Calculated properties

We ran MACE-MPA-0 (machine-learned potential) on ZrSiO₄ in R3̄m and found that its unit-cell volume (hexagonal axes) is 834.4 Å³ and its number of atoms in the cell is 36.

When Ba₂CuSi in R3m is calculated with r2SCAN+SOC, the unit-cell volume (hexagonal axes, 12 atoms) is 445.3 Å³.

When Ni₂Si in Pnma is calculated with r2SCAN+rVV10, the unit-cell volume (Z = 4) is 126.8 Å³ and the volume per atom is 10.57 Å³.

When Tm3Cr11C4 in Cmmm is calculated with PBE, the unit-cell volume (36 atoms) is 447.1 Å³.

When Pb₂SiC in R3m is calculated with HSE06, the unit-cell volume (hexagonal axes, 24 atoms) is 518.3 Å³.

When CdZn₄O₅ in I4̄m2 is calculated with r2SCAN, the unit-cell volume is 251.8 Å³ and the number of formula units Z is 2.

When B11 TiAg in P4/nmm is calculated with BEEF-vdW, the unit-cell volume (Z = 2) is 71.40 Å³.

When Ga8N3As4Sb in P3m1 is calculated with MACE-MPA-0 (machine-learned potential), the unit-cell volume (Z = 1) is 312.3 Å³ and the volume per atom is 19.52 Å³.

When Cu₂C₂N₃H₂Cl₂ in Imma is calculated with r2SCAN, the unit-cell volume (44 atoms) is 579.0 Å³.

We ran GFN1-xTB (tight binding) on Sn2Si5Ge in P3m1 and found that its unit-cell volume (8 atoms) is 197.8 Å³.

When Mg2CoBiO6 in Cmcm is calculated with PBE+U, the unit-cell volume is 528.4 Å³ and the number of atoms in the cell is 40.

We ran PBE on akimotoite (MgSiO₃) and found that its unit-cell volume (hexagonal axes) is 271.3 Å³ and its number of atoms in the cell is 30.

When ordered Ge₀.₂₅Si₀.₇₅O₂ in R3m is calculated with rigid-ion Morse (force field), the unit-cell volume (hexagonal axes, 36 atoms) is 645.8 Å³.

When W₇Cr in Im3̄m is calculated with r2SCAN, the unit-cell volume is 247.2 Å³ and the number of formula units Z is 2.

We ran r2SCAN on TlY2BiO7 in P-1 and found that its unit-cell volume is 305.1 Å³ and its number of formula units Z is 2.

When wurtzite CdS is calculated with PBEsol, the unit-cell volume is 99.27 Å³ and the number of atoms in the cell is 4.